crystal; symmetry; functional; elastic modulus c44 [GPa]; elastic modulus c55 [GPa]; elastic modulus c66 [GPa]
TaIr2; Cmmm; DFT (r2SCAN); 80.1; 205; 233